DFT results

The (130) surface plane of Ca3As4 in Fdd2 (a half layer of As termination above 2 Ca (out of 3 Ca) and 2 As, from the bulk band edges) was studied in r2SCAN+rVV10, where its surface ionization energy equals 4.10 eV.
Within r²SCAN, the (001) surface plane of CaBiCuS3 in P2_1/m (S termination above S and Bi, from the bulk band edges) is found to have a surface ionization energy of 4.82 eV.
The (001) surface plane of Cu3POSe3 in Cm (a half layer of Cu termination above Se, from the bulk band edges) was studied in HSE, where its surface ionization energy equals 4.99 eV.
Within HSE, the (001) surface of C12H16AgClN4O6 in P-421c (ending in 2 H over 2 H (out of H2O2), 2 C (out of C2N2), 2 H, C2O (out of C4O), half a plane of H, 2 C (out of C4O), 2 N (out of C2N2), 2 O (out of H2O2) and AgCl, from the bulk band edges) is found to have a surface ionization energy of 5.35 eV.
Within r²SCAN, the (112) surface of CdZnS2 in P-4m2 is found to have a surface ionization energy of 6.26 eV.
The (010) surface plane of Bi3AsS3 in P2_1/m (4.1 Å thin film) was studied in GGA-PBEsol, where its surface ionization energy equals 5.12 eV.
The (11-20) surface plane of KBaSb in P6_3/mmc (8.9 Å thin film) was studied in r²SCAN, where its surface ionization energy equals 2.85 eV.
The (10-11) surface of Sr3CaRhO6 in R-3c (ending in O over SrCa, from the bulk band edges) was studied in r²SCAN, where its surface ionization energy equals 2.99 eV.
The (001) surface plane of SrCr2(P2O7)2 in P-1 (a half layer of SrCr termination above O, from the bulk band edges) was studied in HSE, where its surface ionization energy equals 5.57 eV.
Within HSE, the (100) surface plane of orthorhombic distrontium silicide (Sr termination above Sr, from the bulk band edges) is found to have a surface ionization energy of 2.32 eV.
The (010) surface of GaAlB2P4 in Cm (8.7 Å film) was studied in optB88-vdW, where its surface ionization energy equals 5.69 eV.
The (110) surface plane of SrP3 in C2/m (Sr termination above P, from the bulk band edges) was studied in r²SCAN, where its surface ionization energy equals 3.62 eV.
Within r2SCAN+U, the (010) surface of LaMn2O5 in Pbam (ending in 2 O over La, from the bulk band edges) is found to have a surface ionization energy of 6.77 eV.
Within r²SCAN, the (201) surface of CaAlB3O7 in Cmme (ending in O over 2 B, half a plane of Ca, 2 O and 2 O, from the bulk band edges) is found to have a surface ionization energy of 6.70 eV.
Within r2SCAN+U, the (110) surface plane of NiTi2O5 in Cmcm (2 O termination above O, from the bulk band edges) is found to have a surface ionization energy of 6.55 eV.
The (100) surface of Ca4As2S in I-42d (ending in half a plane of S over 2 Ca, from the bulk band edges) was studied in r²SCAN, where its surface ionization energy equals 3.81 eV.
Within r²SCAN, the (001) surface plane of La5Gd3O12 in P1 (LaO2 termination above O and 2 La, from the bulk band edges) is found to have a surface ionization energy of 4.18 eV.
The (102) surface plane of Mg2SnSiN4 in I-42m was studied in r²SCAN, where its surface ionization energy equals 5.09 eV.
Within r²SCAN, the (1-10) surface of Ag2F5 in P-1 (ending in F over F and Ag2F2, from the bulk band edges) is found to have a surface ionization energy of 8.14 eV.
Within HSE, the (100) surface plane of dibismuth triselenide (Bi2Se3) in P2_1/m (Se termination above BiSe, from the bulk band edges) is found to have a surface ionization energy of 5.80 eV.
Within HSE12, the (100) surface of MgZn2S2Te in Imm2 (10.0 Å film) is found to have a surface ionization energy of 5.86 eV.
Within HSE, the (001) surface plane of MgIn2SnAs4 in I-42m (a half layer of In termination above 2 As, from the bulk band edges) is found to have a surface ionization energy of 5.08 eV.
Within r2SCAN+rVV10, the (10-10) surface plane of ordered Cd0.25Zn0.75Se in P6_3mc is found to have a surface ionization energy of 5.94 eV.
Within r²SCAN, the (100) surface plane of Bi2O2(SO4) in P2_1/c is found to have a surface ionization energy of 6.82 eV.